Calculated properties

Formula; Symmetry; System; Theory; Remark; Surface energy [J/m2]
CsRuC3N3(110) surface; P4bm, No. 100; -; r2SCAN+rVV10; -; 0.66
Co7Ge3(31-1) surface; C2/m, No. 12; -; r2SCAN; -; 1.67
Ni2YGe2(103) surface; I4/mmm, No. 139; top layer Ni, then Ge; r2SCAN; -; 1.21
CoPS; Pca21; (100) surface, 5.3 Å film; HSE06; doubtful: it includes the strain energy of another functional's geometry; 1.50
Cu(NO3)2 (copper(II) nitrate); P4_12_12, No. 92; (001)-oriented surface; r2SCAN+U+rVV10; -; 0.15
NaCl-type strontium oxide(110) surface; -; top layer half a layer of SrO, then SrO; r2SCAN; -; 0.99
CaAs2(001) surface; Pnma, No. 62; 20.7 Å thick; LDA; doubtful: it includes the strain energy of another functional's geometry; 0.82
BaCrTeO6; C2; (11-1) surface; r2SCAN; may be polar; 0.64